Calculated properties

compound  space group  functional  result
rhombohedral NaH6TeO6F  R3  r2SCAN+rVV10  hull distance 0.0 meV/atom; energy of cohesion 3.71 eV per atom; crystal density 3.31 g/cm3; DFT+SOC formation energy -1.330 eV per atom
tetragonal ZrAl2Si  I4/mmm  LDA  density of states within about 0.2 eV of the Fermi energy 0.433 states/eV per atom; average v_F 5.057 10⁵ m/s